DFT results

HSE predicts that Tb₃SbO₇ (space group Cmcm) (remark: 4f levels left out) has a calculated direct band gap of 4.99 eV, a calculated fundamental gap including spin–orbit effects of 4.67 eV and a calculated direct band gap with SOC of 4.99 eV.
r²SCAN+U gives a configurationally random alloy of Ni₀.₈₇₅Zn₀.₁₂₅TiO₃ (space group R-3) a mass per unit volume of 5.09 g/cm³ and a volume expansion relative to Vegard's rule of 0.0 %.